PBE force theorem, mean field predicts that KTl2PdCl5 [P4/mmm] (transition: Néel) has a mean-field Néel temperature from the magnetic force theorem of 152 K.